First-principles data

1. SrLaPd in Pnma: r2SCAN+rVV10 volume of the unit cell 366.2 Å³, number of formula units Z 4
2. As₄Ga₅P in I4̄: GFN1-xTB (tight binding) unit cell volume 473.9 Å³, number of atoms in the cell 20
3. α-V2O5 in Pmmn: GGA-PBEsol unit-cell volume (14 atoms) 177.9 Å³
4. pyrargyrite (Ag3SbS3) in R3c: r²SCAN unit cell volume (hexagonal axes, 42 atoms) 958.4 Å³
5. matlockite-type BrFSr: PET-OMAD-S (machine-learned potential) unit cell volume 127.4 Å³, number of formula units Z 2, volume per atom 21.23 Å³
6. YGa2 in P6/mmm: GGA-PBE volume of the unit cell 63.47 Å³, number of atoms in the cell 3
7. AgAuIn2Te4 in I-4: PET-OMat-S+D3(BJ) (machine-learned potential) cell volume (Z = 2) 531.7 Å³, volume per atom 33.23 Å³
8. Al₃Pd₂Sm in P6/mmm: rVV10 volume of the conventional unit cell (Z = 1) 109.9 Å³
9. LaTe3 in Cmcm: B3LYP (remark: it relaxed far from the starting structure) unit-cell volume (16 atoms) 697.6 Å³
10. CsSrWNbO6 in F-43m: r²SCAN cell volume V (40 atoms) 532.6 Å³, volume per atom 13.31 Å³
11. 211 MAX phase AlCHf₂: PET-OMAD-S (machine-learned potential) cell volume 130.2 Å³, number of formula units Z 2
12. CaMgSi2O4(OH)4 in P1: r2SCAN+rVV10 volume of the conventional unit cell (Z = 1) 148.3 Å³, volume per atom 9.270 Å³
13. AlGe₂V in R3m: GGA-PBEsol unit-cell volume (hexagonal axes, Z = 3) 216.8 Å³
14. GaRhV in I4mm: HSE06 cell volume V (Z = 2) 80.70 Å³, volume per atom 13.45 Å³
15. wurtzite aluminium phosphide: GGA-PBE unit cell volume 83.71 Å³, number of atoms in the cell 4, volume per atom 20.93 Å³
16. CNZr₃ in R3̄: PET-OMat-S (machine-learned potential) volume of the unit cell (hexagonal axes, Z = 6) 449.3 Å³